[r2SCAN meta-GGA] HfIn10Nb3 (Amm2): unit cell volume (Z = 2) = 616.8 Å³, volume per atom = 22.03 Å³